DFT results

According to r2SCAN+DMFT at 600 K, paramagnetic, La2CuTiO6 (P21/c) (double counting: following, kelvin: 600) has a largest screened local moment along one axis from paramagnetic DMFT of 0.82 μ_B.